Calculated properties

| Crystal | Space group | Theory | Remark | Result |
|---|---|---|---|---|
| NbSiSe4Br4 | P-1 | r2SCAN+D4 | - | unit cell volume 619.4 Å³; number of atoms in the cell 20 |
| TiCu5 | F-43m, No. 216 | DFT (LDA) | - | conventional cell volume 285.2 Å³; number of formula units Z 4 |
| AgAuB2C2 | P-3m1 | rev-vdW-DF2 | - | volume of the conventional unit cell (Z = 1) 66.70 Å³; volume per atom 11.12 Å³ |
| TiGeSi2O8 | Pm, No. 6 | rigid-ion Morse (force field) | - | conventional cell volume 109.4 Å³; number of formula units Z 1; volume per atom 9.115 Å³ |
| Cu2Te | P63/mmc, No. 194 | PET-OMAD-S (machine-learned potential) | - | cell volume V (Z = 2) 113.0 Å³ |
| In3PSb2 | Fmm2, No. 42 | MACE-MPA-0 (machine-learned potential) | doubtful: the cell's symmetry or starting geometry may have kept it from a lower structure | volume of the conventional unit cell (24 atoms) 627.9 Å³ |
| PtAgSn6 | R-3, No. 148 | DFT-HSE06 | - | volume of the conventional unit cell (hexagonal axes, 24 atoms) 602.3 Å³ |
| Hf2SSe3 | P-3m1 | PBE+D3(BJ) | - | conventional cell volume 282.6 Å³; number of atoms in the cell 12 |